Simulation summary

| Compound | Symmetry | Method | Highest polar longitudinal optical phonon frequency [cm^-1] |
|---|---|---|---|
| Cd3Te2S | P3m1 | r²SCAN and r²SCAN+rVV10 | 284 |
| Lu2SrO4 | Fd-3m | r2SCAN | 557 |
| horváthite-(Y) (NaYCO3F2) | - | r2SCAN | 1653 |
| alpha-Y2Si2O7 | - | r2SCAN | 1083 |
| Ag2MgTiSe4 | I-4 | r²SCAN and r²SCAN+rVV10 | 349 |
| Co3O5B | Pbam | r²SCAN+U and HSE06 | 1364 |
| RuZnSbO6 | P4_2nm | r²SCAN and HSE06 | 792 |
| ZnLa2BaS5 | I4/mcm | r2SCAN | 388 |
| VAlSr2O5 | Ima2 | r²SCAN+U and HSE06 | 878 |
| SrMg5Sb4 | P-3m1 | r²SCAN and r²SCAN+rVV10 | 263 |
| NpO5I | Pna2_1 | r²SCAN and HSE06 | 874 |
| AgGaTeS | Cc | r²SCAN and r²SCAN+rVV10 | 364 |
| AlCa3As3 | Pnma | r2SCAN | 349 |
| MgRh2SnO6 | R3 | r2SCAN | 658 |
| Zn2SiF8 | C2/m | r2SCAN | 834 |
| Na2CoSi4O10 | P-1 | r²SCAN+U and HSE06 | 1186 |
| SnLa2S5 | Pbam | r2SCAN | 326 |
| Pt2RbS3 | R-3m | r2SCAN | 333 |
| YbRb4I6 | R-3c | r²SCAN and r²SCAN+rVV10 | 119 |
| Gd2S3-type Sc2O3 | - | r2SCAN | 716 |
| AsOF3 | P1 | r²SCAN and r²SCAN+rVV10 | 942 |
| Si2BP | I-42d | r2SCAN | 795 |
| Gd2NBr3 | P-1 | r²SCAN+rVV10 and HSE06 | 601 |
| scacchite (MnCl2) | - | r²SCAN+U+rVV10 and HSE06 | 290 |